{"compound": "Ti₆FeAs₂ (titanium iron arsenide)", "space_group": "P6̄2m", "method": "r²SCAN", "3d-projected electron count per Ti site in the occupied bands": 3.0, "centre of gravity of the occupied Ti 3d states with respect to the Fermi energy [eV]": -1.55, "3d-projected electron count per Fe site in the occupied bands": 6.9, "centre of gravity of the occupied Fe 3d states with respect to the Fermi energy [eV]": -1.97, "4s-projected electron count per As site in the occupied bands": 1.5, "centre of gravity of the occupied As 4s states with respect to the Fermi energy [eV]": -11.93}
{"compound": "PbBiF₅ (lead bismuth fluoride)", "space_group": "P1", "method": "r²SCAN", "6s-projected electron count per Pb site in the occupied bands": 1.9, "occupied Pb 6s band center relative to the valence band maximum [eV]": -4.15, "6p-projected electron count per Pb site in the occupied bands": 0.7, "occupied Pb 6p band center relative to the valence band maximum [eV]": -3.12, "6s-projected electron count per Bi site in the occupied bands": 1.8, "occupied Bi 6s band center relative to the valence band maximum [eV]": -7.48}